DFT results

RbCaScF6 (Imma, orthorhombic); r2SCAN; energy above the convex hull 73 meV per atom; cohesive energy (E_coh) 5.29 eV/atom; volumetric mass density 2.77 g/cm3
ScUO4 (P21/c, monoclinic); r²SCAN+U; energy above the convex hull 13 meV per atom; volumetric mass density 7.03 g/cm3
CuHg2TeO6 (C2/m, monoclinic); r2SCAN; energy above the convex hull 47 meV per atom; cohesive energy (E_coh) 3.13 eV/atom; volumetric mass density 9.17 g/cm3; E_form (SOC) -0.705 eV/atom
K2NaMnBr5 (Cmc21, orthorhombic); r²SCAN+U+rVV10; energy above the convex hull 29 meV per atom; volumetric mass density 3.45 g/cm3
AgBiOF2 (Cmcm, orthorhombic); r2SCAN; energy above the convex hull 28 meV per atom; cohesive energy (E_coh) 3.61 eV/atom; volumetric mass density 7.98 g/cm3; E_form (SOC) -1.552 eV/atom
Pd2OF2 (I41/amd, tetragonal); r2SCAN; energy above the convex hull 109 meV per atom; cohesive energy (E_coh) 3.53 eV/atom; volumetric mass density 4.72 g/cm3
CuAu2InO6 (C2/c, monoclinic); r²SCAN+rVV10; energy above the convex hull 44 meV per atom; cohesive energy (E_coh) 3.85 eV/atom; volumetric mass density 8.75 g/cm3; E_form (SOC) -0.721 eV/atom
Hf2ZrNi4Bi2Sb2 (I-42m, tetragonal); r2SCAN; energy above the convex hull 0.0 meV per atom; cohesive energy (E_coh) 4.79 eV/atom; volumetric mass density 9.87 g/cm3; E_form (SOC) -0.528 eV/atom